Within r2SCAN shifted to the HSE06 gap, RbPaVO5 (space group C2/c) is found to have a n(589 nm) at 9° from c of 2.05, a refractive index at 589 nm nearly normal to the bc plane of 2.32 and an index of refraction along b at a wavelength of 589 nm of 2.40.
Within r2SCAN+U shifted to the HSE06 gap, trigonal NiPtF$_{6}$ (space group P$\bar{3}$1c, trigonal) is found to have a refractive index at 589 nm (E ⊥ c) of 1.79 and a n$_{c}$(589 nm) of 1.81.
trigonal CsMnIO$_{6}$ (space group P312, trigonal) was studied in r2SCAN shifted to the HSE06 gap, where its refractive index at 589 nm (E ⊥ c) equals 1.98 and its n$_{c}$(589 nm) equals 1.81.
Within r2SCAN+rVV10 shifted to the HSE06 gap, monoclinic CrPSe$_{3}$ (space group P2$_{1}$/m, monoclinic) is found to have an index of refraction along b at a wavelength of 589 nm of 3.86, an index of refraction at 589 nm almost perpendicular to the ab-plane of 3.12 and a refractive index for 589 nm light polarised at an angle of 6° to the a-axis of 4.29.
Within r2SCAN shifted to the HSE06 gap, tetragonal LaBi$_{2}$O$_{4}$I (space group P4/mmm, tetragonal) is found to have a refractive index at 589 nm (E ⊥ c) of 2.67 and a n$_{c}$(589 nm) of 2.45.
Within r2SCAN+rVV10 shifted to the HSE06 gap, trigonal BaAg$_{2}$(CO$_{3}$)$_{2}$ (space group P$\bar{3}$, trigonal) is found to have a refractive index at 589 nm (E ⊥ c) of 1.80 and a n$_{c}$(589 nm) of 1.66.
Within r2SCAN+rVV10 shifted to the HSE06 gap, orthorhombic Ba$_{3}$NbAs$_{3}$O (space group Pnma, orthorhombic) is found to have a refractive index n$_{a}$ at 589 nm of 3.04, an index of refraction along b at a wavelength of 589 nm of 3.99 and a n$_{c}$(589 nm) of 3.70.
Within r2SCAN+U shifted to the HSE06 gap, monoclinic VSbF$_{5}$ (space group C2/c, monoclinic) is found to have an index of refraction along b at a wavelength of 589 nm of 1.65, a n(589 nm) at 12° from c of 1.68 and a refractive index for 589 nm light polarised at an angle of 32° to the a-axis of 1.80.
monoclinic CsCaBiO$_{3}$ (space group P2$_{1}$/m, monoclinic) was studied in r2SCAN+rVV10 shifted to the HSE06 gap, where its n(589 nm) at 19° from c equals 1.92, its refractive index for 589 nm light polarised at an angle of 25° to the a-axis equals 1.96 and its index of refraction along b at a wavelength of 589 nm equals 2.16.
monoclinic SrCa$_{3}$Hf$_{4}$O$_{12}$ (space group Pm, monoclinic) was studied in r2SCAN shifted to the HSE06 gap, where its index of refraction along b at a wavelength of 589 nm equals 1.98, its n(589 nm) at 29° from c equals 1.99 and its refractive index for 589 nm light polarised at an angle of 29° to the a-axis equals 1.99.
Within r2SCAN+rVV10 shifted to the HSE06 gap, C8H7NO2 (space group P21) is found to have a refractive index for 589 nm light polarised at an angle of 36° to the a-axis of 1.56, a n(589 nm) at 31° from c of 2.17 and an index of refraction along b at a wavelength of 589 nm of 2.18.
ZnCoPdO4 (space group Imma) was studied in r2SCAN+U shifted to the HSE06 gap, where its refractive index n$_{a}$ at 589 nm equals 2.70, its index of refraction along b at a wavelength of 589 nm equals 2.64 and its n$_{c}$(589 nm) equals 2.82.